Within r²SCAN, tetragonal Ag<sub>4</sub>CeMg<sub>2</sub> (space group I4/mmm) is found to have a minimum Ag–Ag interatomic distance of 2.78 Å, a minimum Mg–Mg interatomic distance of 2.82 Å and a Ce–Ag nearest-neighbor distance of 3.08 Å.
cubic ordered Ti<sub>3</sub>In<sub>0.5</sub>Ga<sub>0.5</sub> (space group Pm-3) was studied in r²SCAN, where its minimum Ti–Ti interatomic distance equals 2.53 Å, its Ti–Ga nearest-neighbor distance equals 2.87 Å and its Ti–In nearest-neighbor distance equals 2.89 Å.
ErFe6Ga6 (space group Immm) was studied in r²SCAN, where its minimum Fe–Fe interatomic distance equals 2.49 Å, its Fe–Ga nearest-neighbor distance equals 2.53 Å and its Er–Ga nearest-neighbor distance equals 2.84 Å.
trigonal Cl<sub>9</sub>Li<sub>2</sub>NpRb<sub>3</sub> (space group P-3m1) was studied in r²SCAN+rVV10, where its Li–Cl nearest-neighbor distance equals 2.33 Å, its Np–Cl nearest-neighbor distance equals 2.59 Å and its Rb–Cl nearest-neighbor distance equals 3.34 Å.
Within r²SCAN+rVV10, monoclinic Ce<sub>2</sub>Na<sub>3</sub>PaSe<sub>6</sub> (space group C2/m) is found to have a Pa–Se nearest-neighbor distance of 2.92 Å, a Ce–Se nearest-neighbor distance of 2.99 Å and a Na–Se nearest-neighbor distance of 2.99 Å.
triclinic C<sub>17</sub>H<sub>10</sub>FN<sub>3</sub>O<sub>2</sub> (space group P-1) was studied in r²SCAN+rVV10, where its C–H nearest-neighbor distance equals 1.08 Å, its C–O nearest-neighbor distance equals 1.21 Å, its minimum N–N interatomic distance equals 1.30 Å, its minimum C–C interatomic distance equals 1.36 Å, its C–F nearest-neighbor distance equals 1.36 Å and its C–N nearest-neighbor distance equals 1.36 Å.
Within r²SCAN, V3InC (space group Cmcm) is found to have a V–C nearest-neighbor distance of 1.98 Å and a V–In nearest-neighbor distance of 2.76 Å.
PaSc2Os3 (space group P-3m1) was studied in r²SCAN, where its Sc–Os nearest-neighbor distance equals 2.77 Å and its Pa–Os nearest-neighbor distance equals 2.83 Å.
Within r²SCAN+U, trigonal Ba<sub>3</sub>MnNb<sub>2</sub>O<sub>9</sub> (space group P-3m1) is found to have a Nb–O nearest-neighbor distance of 1.92 Å, a Mn–O nearest-neighbor distance of 2.18 Å and a Ba–O nearest-neighbor distance of 2.89 Å.
Within r²SCAN+rVV10, hexagonal AlCs<sub>6</sub>K<sub>3</sub>Sb<sub>4</sub> (space group P6<sub>3</sub>/mmc) is found to have an Al–Sb nearest-neighbor distance of 2.65 Å, a K–Sb nearest-neighbor distance of 3.57 Å and a Cs–K nearest-neighbor distance of 3.76 Å.
monoclinic AuO<sub>7</sub>Y<sub>4</sub> (space group C2/m) was studied in r²SCAN, where its Au–O nearest-neighbor distance equals 2.05 Å and its Y–O nearest-neighbor distance equals 2.20 Å.
Within r²SCAN+rVV10, tetragonal SbSe<sub>3</sub>Sn<sub>4</sub> (space group I4/mmm) is found to have a Sn–Sb nearest-neighbor distance of 3.00 Å and a Sn–Se nearest-neighbor distance of 3.00 Å.
Within r²SCAN, GeOSe (space group Cc) is found to have a Ge–O nearest-neighbor distance of 1.76 Å and a Ge–Se nearest-neighbor distance of 2.34 Å.
cubic C<sub>6</sub>Cs<sub>2</sub>FeN<sub>6</sub>Ni (space group Fm-3m) was studied in r²SCAN, where its C–N nearest-neighbor distance equals 1.17 Å, its Fe–C nearest-neighbor distance equals 1.88 Å, its Ni–N nearest-neighbor distance equals 2.06 Å and its Cs–N nearest-neighbor distance equals 3.64 Å.
monoclinic B<sub>2</sub>CdF<sub>10</sub>Xe (space group P2<sub>1</sub>/c) was studied in r²SCAN+rVV10, where its B–F nearest-neighbor distance equals 1.36 Å, its Xe–F nearest-neighbor distance equals 1.97 Å and its Cd–F nearest-neighbor distance equals 2.26 Å.
Within r²SCAN, monoclinic C<sub>4</sub>SiV<sub>16</sub> (space group C2/m) is found to have a V–C nearest-neighbor distance of 2.05 Å and a V–Si nearest-neighbor distance of 2.55 Å.
Within r²SCAN, monoclinic Mn<sub>2</sub>NbP<sub>12</sub> (space group C2/c) is found to have a Mn–P nearest-neighbor distance of 2.19 Å, a minimum P–P interatomic distance of 2.19 Å and a Nb–P nearest-neighbor distance of 2.57 Å.
Within r²SCAN+rVV10, orthorhombic ScTeY<sub>2</sub> (space group Amm2) is found to have a Sc–Te nearest-neighbor distance of 2.92 Å, an Y–Sc nearest-neighbor distance of 3.20 Å and an Y–Te nearest-neighbor distance of 3.21 Å.
Within r²SCAN, Fe2CoSi (space group P4mm) is found to have a Fe–Si nearest-neighbor distance of 2.39 Å, a Co–Si nearest-neighbor distance of 2.41 Å and a minimum Fe–Fe interatomic distance of 2.44 Å.
Within r²SCAN+rVV10, rhombohedral CdGa<sub>4</sub>Sb<sub>4</sub>Se (space group R3m) is found to have a Ga–Se nearest-neighbor distance of 2.44 Å, a Ga–Sb nearest-neighbor distance of 2.63 Å and a Cd–Se nearest-neighbor distance of 2.69 Å.
Within r²SCAN, tetragonal Al<sub>2</sub>BCaRu<sub>2</sub> (space group P4/mmm) is found to have a Ru–B nearest-neighbor distance of 2.10 Å, a Ru–Al nearest-neighbor distance of 2.52 Å and a Ca–B nearest-neighbor distance of 2.76 Å.
orthorhombic Lu<sub>3</sub>Os (space group Pnma) was studied in r²SCAN, where its Lu–Os nearest-neighbor distance equals 2.69 Å.
monoclinic Ba<sub>4</sub>Pd<sub>4</sub>Si<sub>3</sub> (space group C2/c) was studied in r²SCAN, where its Pd–Si nearest-neighbor distance equals 2.38 Å and its Ba–Pd nearest-neighbor distance equals 3.12 Å.
Within r²SCAN+rVV10, NaAg5Cl12 (space group P-1) is found to have an Ag–Cl nearest-neighbor distance of 2.36 Å and a Na–Cl nearest-neighbor distance of 2.67 Å.
Within r²SCAN+rVV10, orthorhombic C<sub>4</sub>N<sub>4</sub>S<sub>3</sub> (space group Pbcn) is found to have a C–N nearest-neighbor distance of 1.16 Å, a minimum C–C interatomic distance of 1.40 Å and a N–S nearest-neighbor distance of 1.57 Å.
rhombohedral CrNi<sub>2</sub>O<sub>6</sub>Sn (space group R3) was studied in r²SCAN+U, where its Cr–O nearest-neighbor distance equals 1.95 Å, its Ni–O nearest-neighbor distance equals 2.00 Å and its Sn–O nearest-neighbor distance equals 2.02 Å.
Within r²SCAN, tetragonal BBaIr<sub>2</sub>P (space group I4mm) is found to have an Ir–B nearest-neighbor distance of 2.14 Å, an Ir–P nearest-neighbor distance of 2.34 Å and a Ba–P nearest-neighbor distance of 3.31 Å.
Within r²SCAN, tetragonal Fe<sub>4</sub>Ga<sub>8</sub>La (space group I4/mmm) is found to have a minimum Fe–Fe interatomic distance of 2.54 Å, a Fe–Ga nearest-neighbor distance of 2.56 Å and a La–Ga nearest-neighbor distance of 3.06 Å.
Within r²SCAN, cubic Hf<sub>3</sub>OZr (space group Pm-3m) is found to have a Hf–O nearest-neighbor distance of 2.26 Å and a Hf–Zr nearest-neighbor distance of 3.19 Å.
Ca3Pd2Ag4 (space group C2/m) was studied in r²SCAN, where its minimum Ag–Ag interatomic distance equals 2.67 Å, its Pd–Ag nearest-neighbor distance equals 2.75 Å, its Ca–Pd nearest-neighbor distance equals 2.94 Å and its Ca–Ag nearest-neighbor distance equals 3.03 Å.
La2Ir5B4 (space group Fmmm) was studied in r²SCAN, where its Ir–B nearest-neighbor distance equals 2.14 Å and its La–B nearest-neighbor distance equals 3.07 Å.
monoclinic MoNbS<sub>3</sub> (space group P2<sub>1</sub>/m) was studied in r²SCAN, where its Mo–S nearest-neighbor distance equals 2.33 Å and its Nb–S nearest-neighbor distance equals 2.43 Å.